Calculated properties

Cu2HgSiSe2S2 [Fmm2] was studied in HISS, where its harmonic average of the effective mass of holes over crystal directions equals 0.473 m0 and its E_mix (ref. Cu₂HgSiS₄ and Cu₂HgSiSe₄, both I4̄2m) equals 7.134 meV atom⁻¹.
6H-Ba₃ZnSb₂O₉ (at 600 kelvin) was studied in r2SCAN, where its median phonon mean free path for heat conduction equals 1.5 nm, its median speed of heat-carrying phonons equals 2.2 km/s and its τ_median of heat-conducting phonons equals 0.99 ps.
Within r2SCAN, Ni3 Si1 Ta2 [R3̄m, No. 166] is found to have a local magnetic moment on Ta of 0.44 μ_B and a local magnetic moment on Ni of 0.56 μ_B.
Within r2SCAN, TaNb3Ga2C2 [P3m1] is found to have an electric field gradient Vzz at Ta of 8.18 ×10²¹ V/m², an asymmetry parameter η of the Ta EFG tensor of 0.00, a modulus of the tantalum nuclear quadrupole coupling e²Qq/h of 627 MHz and a highest zero-field quadrupole resonance frequency of the Ta nuclei of 134 MHz.
Within r2SCAN+D4, Lu2 Te3 [C2/m, No. 12] is found to have a bulk modulus of 28 GPa.
Br5 C2 La4 [Immm, No. 71] was studied in r2SCAN+rVV10, where its electric field gradient Vzz at C equals -2.18 ×10²¹ V/m² and its asymmetry parameter η of the C EFG tensor equals 0.20.
Within r2SCAN, Co9 V2 W1 [R3m, No. 160] is found to have a ρ of 10.3 g/cm³.
Within SevenNet-l3i5 (machine-learned potential), Rh1 Si2 Zn1 [P4/nmm, No. 129] is found to have a formation energy of -0.36 eV/atom.
Within a photodiode's simulation (drift-diffusion, with HSE06's gap and AMSET on r2SCAN's bands), wurtzite-kesterite Ag₂ZnSiS₄ is found to have a photodiode cut-off frequency of 7.89 GHz, a bandwidth-efficiency product of 7.89 GHz, a saturation photocurrent per unit area of 352.4 A/cm² and a quantum efficiency at a wavelength of 193 nm of 100 %.
Cd1 I4 Ti2 [C2/m, No. 12] ((001)-plane biaxial strain: -0.8%) was studied in HSE06, where its calculated smallest valence-to-conduction band gap at the same k-point equals 0.376 eV.
B1 Fe6 Ga2 [P6̄2m, No. 189] was studied in r2SCAN, where its formation energy equals -0.14 eV/atom.
Within r2SCAN, Ba8EuB6N12 [Pm-3m] is found to have an opposite-spin valence band edge below the VBM of 2.08 eV and an opposite-spin CBM relative to the overall CBM of 0.01 eV.
Br6 Cs1 In1 Na2 [R3, No. 146] was studied in r2SCAN+rVV10, where its formation energy equals -1.50 eV/atom.
A neutral Pt vacancy (site 1 of 4) in Sc2CrPt9 [P4/mmm] (24-atom cell, from the pure elements) was studied in MACE-MPA-0 (machine-learned potential), where its formation energy E_f equals 1.66 eV.
Cr1 Ir3 Mn3 V1 [P6̄m2, No. 187] (-2% axial strain in the [112̄0] direction) was studied in r2SCAN, where its lowest Γ-point phonon frequency excluding acoustic modes (imaginary reported as negative) equals -71.94 1/cm.
Within r2SCAN, Co5 Ga6 Mn1 [Immm, No. 71] is found to have a site magnetic moment (max.) of 3.36 μ_B, a net magnetization of 0.00 T, a modulus of the electron spin polarization P(EF) of 0.00 % and a magnetic energy difference ΔE = E_other − EFM (lowest-energy other order) of -17 meV per magnetic atom.
F7 K2 Pu1 [C2/c, No. 15] was studied in r2SCAN+U, where its electric field gradient Vzz at K equals 1.11 ×10²¹ V/m², its asymmetry parameter η of the K EFG tensor equals 0.85, its modulus of the potassium nuclear quadrupole coupling e²Qq/h equals 1.62 MHz and its highest zero-field quadrupole resonance frequency of the K nuclei equals 0.903 MHz.
Within r2SCAN+rVV10, Pm-3m KMgF3(110) on P-3m1 BaMg2As2(0001) is found to have a work per unit area to separate the interface into two free surfaces of 0.705 J m-2, a minimum interfacial distance of 1.94 angstrom and an interface dipole of -0.556 eV.
Bi3 La1 O16 V4 [C222, No. 21] was studied in r2SCAN shifted to the HSE06 gap, where its n (E ∥ a, λ = 589 nm) equals 2.47, its index of refraction for b-polarized light (589 nm) equals 2.21 and its real part of the refractive index for E ∥ c at 589 nm equals 2.21.
K2 S7 Sb4 [C2/c, No. 15] was studied in r2SCAN+rVV10, where its shortest Sb–S bond length equals 2.43 angstrom and its shortest K–S bond length equals 3.17 angstrom.
N4 Si1 Ta3 [Pm3̄m, No. 221] was studied in r2SCAN, where its plasma frequency ωp equals 8.95 eV, its √⟨v_F²⟩ equals 9.60 ×10⁵ m/s and its ρλ equals 6.04 ×10⁻¹⁶ Ω m².
IrIn2Sn [Cmcm] was studied in r2SCAN, where its number of electrons in occupied 5d states per Ir atom equals 8.2, its occupied Ir 5d band center relative to the Fermi level equals -2.71 eV, its number of electrons in occupied 5s states per In atom equals 1.1, its occupied In 5s band center relative to the Fermi level equals -5.80 eV, its number of electrons in occupied 5p states per In atom equals 2.1 and its occupied In 5p band center relative to the Fermi level equals -3.87 eV.
Within HSE06+SOC, holes in Zn3Ta2O8 [C2/c] is found to have a (S²σ/τ)_max at room temperature of 15 ×10¹⁰ W/(m K² s) and a (S²σ/τ)_max at T = 600 K of 20 ×10¹⁰ W/(m K² s).
The (1 0 0) facet of Cd1 S1 Se1 Zn1 [Pmn2₁, No. 31] (slab thickness = 8.1 Å) was studied in PBEsol, where its conduction band minimum below the vacuum level equals 4.02 eV.
Within r2SCAN+rVV10, Cs2SeBr4 [I4/mmm] is found to have a number of electrons in occupied 5p states per Cs atom of 6.0, an occupied Cs 5p band center relative to the valence band maximum of -7.26 eV, a number of electrons in occupied 4p states per Se atom of 3.8, an occupied Se 4p band center relative to the valence band maximum of -2.70 eV, a number of electrons in occupied 4p states per Br atom of 5.5 and an occupied Br 4p band center relative to the valence band maximum of -1.89 eV.
Ir1 Pt6 Rh2 [P1̄, No. 2] was studied in r2SCAN, where its Fermi-level density of states equals 1.38 per eV per atom.
Within r2SCAN+rVV10, Cu1 Se1 Sr1 Te2 Y1 [Cmcm, No. 63] (at 300 kelvin) is found to have a lattice contribution to the thermal conductivity parallel to a of 2.5 W/(m K), a lattice thermal conductivity along [010] of 1.4 W/(m K) and a κL along c of 1.8 W/(m K).
FeCo(110)/MgAl₂O₄(110) was studied in r2SCAN+rVV10 (remark: this method failed a lab check: work of separation), where its work per unit area to separate the interface into two free surfaces equals 1.44 J m-2.
Mn₃V₂Si₃O₁₂ garnet was studied in r2SCAN+U, where its ρ equals 4.34 g/cm³ and its energy relative to competing phases equals 14 meV atom⁻¹.
Ga2 Ge1 Mn5 [I4̄m2, No. 119] ((001)-plane biaxial strain: -1%) was studied in HSE06 (remark: not the ground state), where its atomic volume equals 16.4 A^3/atom.
Within r2SCAN with HSE06 band edges, Sb replacing Sn (Sb_Sn) in O4 Sn1 Ti1 [Cm, No. 8] (site 2a: 0.68 0 0.65) is found to have an unpaired electron number in the q = +1 state of 0.00, an unpaired electron number in the q = 0 state of 1 and an unpaired electron number in the q = -1 state of 0.00.
Ni2 Sc3 Zn1 [P4/mmm, No. 123] was studied in MACE-MPA-0 (machine-learned potential), where its isotropic shear modulus μ (Hill approximation) equals 44.19 GPa, its Young's modulus E in the Hill approximation equals 113.7 GPa, its elastic modulus C11 equals 148.3 GPa, its elastic modulus C12 equals 59.69 GPa, its elastic modulus C13 equals 60.80 GPa and its elastic modulus C33 equals 140.5 GPa.